Crystal	Theory	Remark	Result
amorphous 36.5B2O3-41.3SiO2-14.3P2O5-7.9Al2O3 (mol%)	r2SCAN with HSE06's shift	a learned potential made the glass	calculated Tauc gap 7.626 eV; n at 633 nm 1.497
amorphous Sb36Ge17Te47	r2SCAN with HSE06's shift	a learned potential made the glass; this method failed a lab check: Tauc gap, between like materials	calculated Tauc gap 0.433 eV
amorphous 53.6La2O3-28.2Lu2O3-18.2HfO2 (mol%)	r2SCAN with HSE06's shift	a learned potential made the glass	calculated Tauc gap 4.988 eV; n at 633 nm 2.052
amorphous Sb39As18Te43	r2SCAN with HSE06's shift	a learned potential made the glass; this method failed a lab check: Tauc gap, between like materials	calculated Tauc gap 0.605 eV
amorphous 60.6SiO2-18.7B2O3-10.3Al2O3-10.3GeO2 (mol%)	r2SCAN with HSE06's shift	a learned potential made the glass	calculated Tauc gap 6.182 eV; n at 633 nm 1.493
amorphous 82.3SnO2-13.5WO3-4.2Ga2O3 (mol%)	r2SCAN with HSE06's shift	a learned potential made the glass	calculated Tauc gap 3.060 eV; n at 633 nm 2.034
amorphous 59Nb2O5-41Ta2O5 (mol%)	r2SCAN with HSE06's shift	a learned potential made the glass	calculated Tauc gap 4.294 eV; n at 633 nm 2.157
amorphous Ge38Sb26Se36	r2SCAN with HSE06's shift	a learned potential made the glass; this method failed a lab check: Tauc gap, between like materials	calculated Tauc gap 0.418 eV
amorphous Si42Se58	r2SCAN with HSE06's shift	a learned potential made the glass; this method failed a lab check: Tauc gap, between like materials	calculated Tauc gap 2.44 eV
amorphous Ge39Se40Te21	r2SCAN with HSE06's shift	a learned potential made the glass; this method failed a lab check: Tauc gap, between like materials	calculated Tauc gap 0.893 eV
amorphous 80.4HfO2-13.8TiO2-5.8Al2O3 (mol%)	r2SCAN with HSE06's shift	a learned potential made the glass	calculated Tauc gap 4.376 eV; n at 633 nm 2.091
amorphous Si0.68Mg0.26B0.06O0.768N0.628	r2SCAN with HSE06's shift	a learned potential made the glass	calculated Tauc gap 5.02 eV; n at 633 nm 1.746
amorphous Ge50Sn10Te23S17	r2SCAN with HSE06's shift	a learned potential made the glass; this method failed a lab check: Tauc gap, between like materials	calculated Tauc gap 0.409 eV
amorphous Si0.7Mg0.3O1.035N0.443	r2SCAN with HSE06's shift	a learned potential made the glass	calculated Tauc gap 5.63 eV; n at 633 nm 1.695
amorphous 55ZnO-25GeO2-20WO3 (mol%)	r2SCAN with HSE06's shift	a learned potential made the glass	calculated Tauc gap 4.16 eV; n at 633 nm 1.907
amorphous 31.6Al2O3-52.6GeO2-15.8ZrO2 (mol%)	r2SCAN with HSE06's shift	a learned potential made the glass	calculated Tauc gap 4.896 eV; n at 633 nm 1.806